MnCrTi3(PO4)6 (P1, No. 1) by r2SCAN+U -> slope of ln(magnetic moment) vs. ln(volume) 0.37, bulk modulus (K) 111 GPa
Ba5Au2 (C2/c) by r2SCAN -> slope of ln(magnetic moment) vs. ln(volume) 0.76, bulk modulus (K) 13.3 GPa
La2MgCo2 (Cmmm) by r2SCAN -> slope of ln(magnetic moment) vs. ln(volume) 0.79, bulk modulus (K) 42.1 GPa
CrNiRh6 (P4/mmm) by r2SCAN -> slope of ln(magnetic moment) vs. ln(volume) 2.23, bulk modulus (K) 241 GPa
Cr-Ni-Pt compound CrNiPt2 (P4/mmm, No. 123) by r2SCAN -> slope of ln(magnetic moment) vs. ln(volume) 0.89, bulk modulus (K) 219 GPa
Mg-V-Co-Ru compound MgVCoRu (F-43m, No. 216) by r2SCAN -> slope of ln(magnetic moment) vs. ln(volume) 9.53, bulk modulus (K) 166 GPa